Calculated properties

## wurtz-stannite Cu2MgSiS4
DFT-r2SCAN results
cell volume V: 298.2 Å³
number of formula units Z: 2
volume per atom: 18.64 Å³

## intermetallic V2Co3Ni3 (Pmmm)
DFT-r2SCAN results
remark: doubtful
unit cell volume (8 atoms): 87.47 Å³

## scandium gallium yttrium nitride (Sc2Ga2YN5) (I-4m2)
DFT-PBEsol results
unit cell volume: 273.0 Å³
number of formula units Z: 2

## intermetallic La4Rh (Pm)
DFT-r2SCAN results
cell volume (Z = 3): 500.1 Å³

## magnesium hafnium oxide (MgHfO3) (Pnma)
DFT-r2SCAN results
unit cell volume: 225.4 Å³
number of formula units Z: 4
volume per atom: 11.27 Å³

## ordered InSb0.5P0.5 (I-42d)
HSE06+D3 results
cell volume V: 459.0 Å³
number of atoms in the cell: 16

## Li2Ba2ZrSe3S2 (C2/m)
PET-OMat-S (machine-learned potential) results
unit cell volume (Z = 2): 516.0 Å³

## Na2TbWO4(PO4) (Ibca)
DFT-r2SCAN results
cell volume V: 1508 Å³
number of formula units Z: 8